First-principles data

Q: What does DFT-r2SCAN give for cubic NbNi₄Rh (F-43m, cubic)?
A: The cell volume is 288.7 Å³ and the number of atoms in the cell is 24.

Q: What does PET-OMat-S (machine-learned potential) give for NiZnGe (Imma)?
A: The cell volume (Z = 4) is 184.5 Å³.

Task: estimate the DFT-PBE result for Pt3NiGe2Si2 (Pm).
Answer: cell volume V (Z = 1) 123.5 Å³ and volume per atom 15.44 Å³

Q: What does DFT-PBEsol give for tetragonal B₂NAs (P-4m2, tetragonal)?
A: The unit-cell volume is 37.88 Å³ and the number of formula units Z is 1.

Q: What does r²SCAN+rVV10 give for tetragonal BiIn₃S₂ (I4/mmm, tetragonal)?
A: The volume of the conventional unit cell is 303.1 Å³, the number of atoms in the cell is 12 and the volume per atom is 25.26 Å³.

Q: What does Vashishta (force field) give for alpha-quartz SiO₂ (P3₂21, trigonal)?
A: The cell volume V (9 atoms) is 113.1 Å³.

Q: What does r²SCAN+rVV10 give for Hg2CdTe2S (Imm2)?
A: The cell volume is 376.2 Å³, the number of atoms in the cell is 12 and the volume per atom is 31.35 Å³.

Q: What does DFT-PBEsol give for rhombohedral MgTiNi₂Bi₂ (R3m, rhombohedral)?
A: The cell volume V (hexagonal axes, Z = 3) is 337.4 Å³ and the volume per atom is 18.74 Å³.